| crystal | symmetry | method | wavenumber of the highest vibrational mode at the Brillouin zone center with TO–LO splitting [1/cm] | static birefringence Δn(0) |
|---|---|---|---|---|
| CuCrO4 | Cmcm | r2SCAN+U, with HSE06's ε∞ | 1055 | 0.59 |